A neutral W vacancy (site 2 of 3) in Ti2W3C2N3 in P3m1 (40-atom cell, from the pure elements) was studied in BLYP (remark: doubtful: it includes the strain energy of another functional's geometry), where its defect formation energy equals 2.4 eV. orthorhombic Cu2 S2 Sr1 in Fddd was studied in DFT (r2SCAN), where its electrons per atom (filled shells, Cu 3d) equals 9.8, its band centre from the valence band top (filled shells, Cu 3d) equals -2.30 eV, its electrons per atom (filled shells, S 3p) equals 5.2 and its band centre from the valence band top (filled shells, S 3p) equals -4.17 eV. Within r²SCAN+rVV10, the (001) surface of Rb2ZrCl2I4 in C2/m (6.4 Å film) is found to have a surface energy of 0.1 J/m². Within DFT (r2SCAN), tetragonal La1 Rh1 Si1 in P4/nmm (remark: doubtful: it relaxed to a cell whose proportions differ from the given one's by over 8%) is found to have an elastic constant C33 of 29.95 GPa, an elastic constant C44 of 32.14 GPa, a Poisson's ratio (Hill average) of 0.204, a longitudinal speed of sound in a polycrystal of 3.804 km/s, a transverse speed of sound in a polycrystal of 2.318 km/s and an elastic Debye temperature of 271.8 K. orthorhombic La1 P1 S1 in Pnma was studied in DFT (r2SCAN), where its electronic permittivity equals 9.21, its ionic permittivity equals 7.58, its refractive index equals 3.03, its birefringence equals 0.221, its reflectance below the gap equals 0.254 and its electronic polarisability equals 12.3 Å³ per formula unit. Within DFT (r2SCAN), monoclinic Ag1 Bi2 O6 Ta1 in P21/c is found to have an electron density of states mass of 0.49 m_e, an effective density of conduction states at 300 K of 8.5e+18 per cm³, a distance to the next conduction band of 0.90 eV, a hole mass of 1.2 m_e, a hole density of states mass of 2.0 m_e and an effective density of valence states at 300 K of 7.3e+19 per cm³. Within HSE06 + spin-orbit coupling, In2S in P31m is found to have a undoped Seebeck coefficient with scattering by density of states (300 K) of 22 μV/K, a undoped Seebeck coefficient with scattering by density of states (600 K) of 27 μV/K and a undoped Seebeck coefficient with scattering by density of states (900 K) of 28 μV/K. cubic erbium trialuminide (ErAl3) in Pm-3m was studied in DFT (r2SCAN), where its density equals 5.54 g/cm³, its energy above competing phases equals -19 meV/atom and its states at Fermi level equals 0.27 per eV per atom. In experiments on it, the density is 5.498 g/cm³ (X-ray density). cubic H1 O1 U1 in F-43m was studied in DFT (r2SCAN), where its states at the Fermi level per eV per atom of its element (U 6d) equals 0.14, its states at the Fermi level per eV per atom of its element (U 5f) equals 1.25, its states at the Fermi level per eV per atom of its element (O 2p) equals 0.045 and its states at the Fermi level per eV per atom of its element (H 1s) equals 0.007. Within DFT (r2SCAN), CaBe(PO4)F in P21/c is found to have a rms displacement along one axis at 0 K (Ca) of 0.048 Å, a rms displacement along one axis at 0 K (Be) of 0.058 Å, a rms displacement along one axis at 0 K (P) of 0.039 Å, a rms displacement along one axis at 0 K (O) of 0.056 Å and a rms displacement along one axis at 0 K (F) of 0.061 Å. CaMgAuIn in C2/m was studied in DFT (r2SCAN), where its unscreened plasma energy of free electrons equals 4.29 eV, its least unscreened plasma energy over polarisations equals 3.84 eV, its lowest plasmon equals 10.48 eV, its plasmonic quality −ε1/ε2 at 633 nm equals 0.16, its sunlight absorbed by an opaque piece equals 36 % and its daylight through a 10 nm film equals 22 %. Within r²SCAN+rVV10, orthorhombic C5H11NO2 in Pnma is found to have an energy above hull of 143 meV/atom, a cohesive energy of 4.28 eV/atom and a density of 1.37 g/cm³.